Simulation summary

cubic Nb₄CN₃ (Pm3̄m, cubic)
functional: r²SCAN, with independent particles
film's extinction coefficient k at 248 nm: 1.80
film's refractive index n at 248 nm: 2.30